Calculated properties

At the r2SCAN+D3(BJ) level, the titanium platinum telluride TiPtTe4 in P-3m1 shows a conventional cell volume of 317.7 Å³ and a number of atoms in the cell of 12.
According to DFT (r2SCAN), the strontium ruthenium oxide SrRu2O4 in I41/amd has a unit cell volume of 402.9 Å³ and a number of atoms in the cell of 28.
At the TM level, Ac4N2SeO2 in C2/m shows a unit cell volume of 435.9 Å³, a number of atoms in the cell of 18 and a volume per atom of 24.22 Å³.
According to DFT (r2SCAN), the magnesium titanium oxide Mg3Ti2O7 in P-1 has a volume of the conventional unit cell of 133.9 Å³, a number of atoms in the cell of 12 and a volume per atom of 11.16 Å³.
At the DFT (r2SCAN) level, KSr2Ni2Ir4Ge2Si2As2 in I4/mmm shows a unit cell volume of 575.1 Å³ and a number of formula units Z of 2.
At the SevenNet-0+D3(BJ) (machine-learned potential) level, the scandium aluminum oxide ScAlO3 in R3c shows a cell volume (hexagonal axes, Z = 6) of 295.2 Å³ and a volume per atom of 9.841 Å³.
At the SevenNet-0 (machine-learned potential) level, the hafnium zirconium sulfide HfZr4S10 in I4/m shows a cell volume (30 atoms) of 613.7 Å³.
According to PET-OMAD-S (machine-learned potential), the strontium indium oxide Sr3InO in Pm-3m has a volume of the conventional unit cell (Z = 1) of 135.8 Å³ and a volume per atom of 27.15 Å³.
At the DFT (r2SCAN) level, the calcium magnesium rhodium oxide CaMgRh2O5 in Cmcm shows a cell volume V of 383.0 Å³ and a number of atoms in the cell of 36.
According to mBEEF, intermetallic FePdNi in P-6m2 has a cell volume (Z = 1) of 37.58 Å³.
At the HSE06+D3 level, C12H10Br2CdN2O4 in P-1 shows a unit-cell volume (Z = 1) of 364.9 Å³ and a volume per atom of 11.77 Å³.
At the MACE-MPA-0 (machine-learned potential) level, the copper scandium oxide CuScO2 in P-6m2 shows a volume of the unit cell of 49.68 Å³ and a number of formula units Z of 1.
According to DFT (r2SCAN), C49 ZrSi2 has a volume of the unit cell of 201.1 Å³ and a number of atoms in the cell of 12.
At the DFT (r2SCAN) level, the manganese rhodium cobalt germanide MnRhCoGe in F-43m shows a volume of the conventional unit cell (Z = 4) of 204.7 Å³ and a volume per atom of 12.79 Å³.
According to DFT (r2SCAN), intermetallic Hf3MnIr2 in Cmmm has a cell volume (12 atoms) of 201.2 Å³.
At the MACE-MPA-0 (machine-learned potential) level, Sr2Mg2SiGe in Pmc21 shows a unit cell volume of 308.7 Å³ and a number of formula units Z of 2.
According to r2SCAN+rVV10, C10H8Cl2I2N2Pt in C2/c has a unit cell volume (100 atoms) of 1370 Å³.
At the MACE-MPA-0+D3(BJ) (machine-learned potential) level, BiScO3 in R3m shows a unit cell volume (hexagonal axes, 15 atoms) of 221.4 Å³ and a volume per atom of 14.76 Å³.
According to DFT-PBEsol, the gallium aluminum telluride Ga2AlTe4 in C2 (remark: doubtful: the cells may differ in a second way, such as a distortion that only some of them made, so their differences needn't come from the stated change) has a volume of the conventional unit cell of 424.6 Å³, a number of atoms in the cell of 14 and a volume per atom of 30.33 Å³.
At the r2SCAN+rVV10 level, Ca(SCN)2 in C2/m shows a volume of the unit cell of 266.1 Å³, a number of formula units Z of 2 and a volume per atom of 19.01 Å³.
According to MS-B86bl, intermetallic Hf2TaTiCr8 in P-4m2 has a cell volume of 166.4 Å³, a number of formula units Z of 1 and a volume per atom of 13.87 Å³.
At the PET-OMat-S (machine-learned potential) level, Nd3GeN in Pm-3m shows a unit cell volume (Z = 1) of 120.2 Å³.
At the DFT-PBEsol level, the lithium thallium zirconium fluoride LiTlZrF6 in P312 shows a volume of the conventional unit cell (9 atoms) of 153.4 Å³ and a volume per atom of 17.04 Å³.
At the hybrid DFT (HSE06) level, intermetallic W5Ir in Cmmm shows a conventional cell volume (Z = 2) of 187.0 Å³.